Crystal & Symmetry & Theory & Remark & Result \\
\hline
CuScTe2 & C2/m & r²SCAN with spin–orbit coupling & The undoped crystal's own electrons and holes change the coefficient by 10 μV/K or more up to 10¹⁸ per cm³ at 300 K, up to 10¹⁹ at 600 K and up to 10²⁰ at 900 K, and the second set's often at heavier doping and lower temperature too. Those values hang on the gap, and on giving electrons and holes the same relaxation time. r2SCAN usually makes a gap too narrow. HSE06 gives these bands a gap of 0.48 eV & undoped conductivity over relaxation time (best conducting, 300 K) 0.22 ×10¹⁸ per Ω m s; undoped conductivity over relaxation time (best conducting, 600 K) 1.9 ×10¹⁸ per Ω m s; undoped conductivity over relaxation time (best conducting, 900 K) 5.3 ×10¹⁸ per Ω m s; undoped conductivity over relaxation time (second, 300 K) 0.21 ×10¹⁸ per Ω m s; undoped conductivity over relaxation time (second, 600 K) 1.6 ×10¹⁸ per Ω m s; undoped conductivity over relaxation time (second, 900 K) 4.6 ×10¹⁸ per Ω m s \\
Cu$_2$SnSe$_2$S & Cmc2$_1$ & r²SCAN with spin–orbit coupling & The undoped crystal's own electrons and holes change the coefficient by 10 μV/K or more up to 10¹⁹ per cm³ at 300 K, up to 10²⁰ at 600 K and up to 10²⁰ at 900 K, and the second set's often at heavier doping and lower temperature too. Those values, of which some even have their sign reversed, hang on the gap, and on giving electrons and holes the same relaxation time. r2SCAN usually makes a gap too narrow. HSE06 gives these bands a gap of 0.43 eV & undoped conductivity over relaxation time (a, 300 K) 0.38 ×10¹⁸ per Ω m s; undoped conductivity over relaxation time (a, 600 K) 1.3 ×10¹⁸ per Ω m s; undoped conductivity over relaxation time (a, 900 K) 2.6 ×10¹⁸ per Ω m s; undoped conductivity over relaxation time (b, 300 K) 0.75 ×10¹⁸ per Ω m s; undoped conductivity over relaxation time (b, 600 K) 2.1 ×10¹⁸ per Ω m s; undoped conductivity over relaxation time (b, 900 K) 4.4 ×10¹⁸ per Ω m s \\
TlC$_3$H$_2$Se & P$\bar{1}$ & HSE06 with spin–orbit coupling & - & undoped conductivity over relaxation time (900 K) 0.00012 ×10¹⁸ per Ω m s \\
Be$_2$Sn$_2$As$_3$P & C2 & HSE06 with spin–orbit coupling & - & undoped conductivity over relaxation time (600 K) 2.2e-05 ×10¹⁸ per Ω m s; undoped conductivity over relaxation time (900 K) 0.0027 ×10¹⁸ per Ω m s \\